DFT results

- calcium lanthanum nickel germanide CaLaNi2Ge4 in Amm2: r²SCAN unit-cell volume 301.0 Å³, number of atoms in the cell 16, volume per atom 18.81 Å³
- GeSiO4 in C2: MACE-MPA-0 (machine-learned potential) unit-cell volume 396.0 Å³, number of formula units Z 4, volume per atom 16.50 Å³
- potassium strontium chloride KSrCl3 in Pnma: r²SCAN unit-cell volume (20 atoms) 634.8 Å³, volume per atom 31.74 Å³
- Ag2CdSiS4 in I-42m: PBEsol unit-cell volume 344.8 Å³, number of formula units Z 2